Crystal & Symmetry & System & Method & Result \\
\hline
SbSeO & I4/mmm & - & DFT (PBEsol) & lowest optical phonon frequency at Γ (imaginary shown as negative) -46.51 cm-1 \\
AgAuAl$_{2}$O$_{4}$ & P-6m2 & at 5 GPa & DFT (PBEsol) & lowest optical phonon frequency at Γ (imaginary shown as negative) 57.14 cm-1; Tr(κ$_{L}$)/3 at 300 K 46.04 W/(m·K); in-plane (⊥ c) lattice thermal conductivity at 300 K 53.94 W/(m·K); κ$_{L}$,c(300 K) 30.25 W/(m·K); average κ$_{L}$ at 300 K (isotopically pure) 46.37 W/(m·K) \\
Hf$_{2}$SnSb$_{3}$ & P-4m2 & +1.5% biaxial strain in the (100) plane & DFT (PBEsol) & lowest optical phonon frequency at Γ (imaginary shown as negative) 58.11 cm-1 \\
RuIn3 & P42/mnm & +2.4% shear strain between [001] and [110] & PET-MAD-S 1.6 (machine-learned potential) & lowest optical phonon frequency at Γ (imaginary shown as negative) 57.94 cm-1 \\
BaSi2 & P6/mmm & +0.5% uniaxial strain along [11-20] & DFT (LDA) & lowest optical phonon frequency at Γ (imaginary shown as negative) -82.25 cm-1 \\
TiCu$_{2}$Al & Fm-3m & - & DFT (PBEsol) & lowest optical phonon frequency at Γ (imaginary shown as negative) 142.6 cm-1 \\
Rb$_{2}$PtSe$_{2}$ & Immm & +3.6% biaxial strain in the (100) plane, other dimensions held & PET-OMat-S (machine-learned potential) & lowest optical phonon frequency at Γ (imaginary shown as negative) 35.23 cm-1 \\
Ga$_{4}$NP$_{2}$As & I-42m & +3.6% shear strain between [110] and [001] & DFT (r2SCAN) & lowest optical phonon frequency at Γ (imaginary shown as negative) 108.1 cm-1 \\
TlSnI₃ (thallium tin triiodide) & R3̄ & - & DFT (LDA) & lowest optical phonon frequency at Γ (imaginary shown as negative) 20.64 cm-1 \\
AgHg$_{2}$GaTe$_{4}$ & I-42m & -1.2% biaxial strain in the (001) plane & DFT (PBEsol) & lowest optical phonon frequency at Γ (imaginary shown as negative) 24.29 cm-1 \\
ScZr$_{3}$C & Pm-3m & on the lattice of ScZr3O & MACE-MPA-0 (machine-learned potential) & lowest optical phonon frequency at Γ (imaginary shown as negative) 127.3 cm-1 \\
ZnO & F-43m & -0.8% uniaxial strain along [110] & Tersoff (force field) & lowest optical phonon frequency at Γ (imaginary shown as negative) 653.7 cm-1 \\